- walstromite (BaCa₂Si₃O₉), N_O center, Wyckoff site 2i, x = 0.14, y = 0.86, z = 0.35: r2SCAN with HSE06 band edges emission FWHM at 300 K for electron capture in charge state 0 0.82 eV